Calculated properties

PbAs2S12 [P1] was studied in GGA-PBE, where its volume of the unit cell equals 498.2 Å³ and its number of formula units Z equals 1. Within GGA-PBEsol, Cd2S3SeZn2 [P3m1] is found to have a unit cell volume of 182.2 Å³, a number of formula units Z of 1 and a volume per atom of 22.78 Å³. Within r²SCAN, KNaO [P-62m] is found to have a unit cell volume (Z = 3) of 143.3 Å³. rock-salt ClLi [Fm-3m] was studied in GGA-PBE, where its volume of the unit cell equals 136.1 Å³, its number of formula units Z equals 4 and its volume per atom equals 17.01 Å³. NpNi2Pb2 [I4/mmm] was studied in GGA-PBEsol, where its volume of the unit cell (Z = 2) equals 206.0 Å³. AgVO3 [Cm] was studied in GGA-PBEsol, where its conventional cell volume equals 178.0 Å³, its number of formula units Z equals 2 and its volume per atom equals 17.80 Å³. AgAlSe4Zn2 [I-4] was studied in HSE06+D3, where its volume of the conventional unit cell equals 366.6 Å³ and its number of atoms in the cell equals 16. B2 AlFe was studied in RPBE, where its volume of the unit cell (2 atoms) equals 24.76 Å³. Within LDA, C3CaMg2N6 [C2/m] is found to have a unit cell volume of 273.7 Å³, a number of atoms in the cell of 24 and a volume per atom of 11.40 Å³. Within r²SCAN, In7GaAs4Bi4 [Pm] is found to have a unit-cell volume of 520.0 Å³ and a number of atoms in the cell of 16. CrN2Nb [P-6m2] was studied in GGA-PBEsol, where its volume of the conventional unit cell equals 37.39 Å³ and its number of atoms in the cell equals 4. Within PET-OMat-S (machine-learned potential), Mn5MoSi2 [P-4m2] is found to have a unit cell volume of 93.35 Å³, a number of atoms in the cell of 8 and a volume per atom of 11.67 Å³. Within LDA, Cl4RbSTa [C2] is found to have a conventional cell volume (14 atoms) of 345.2 Å³. PtNiSi2 [Pmc21] was studied in LDA, where its unit cell volume equals 104.9 Å³ and its number of formula units Z equals 2. Fe2Ir [C2/m] was studied in r2SCAN+rVV10, where its volume of the unit cell equals 152.7 Å³ and its number of atoms in the cell equals 12. Within HSE, ordered Mg0.5Hg0.5S0.5Se0.25Te0.25 [Cm] is found to have a cell volume (16 atoms) of 440.4 Å³.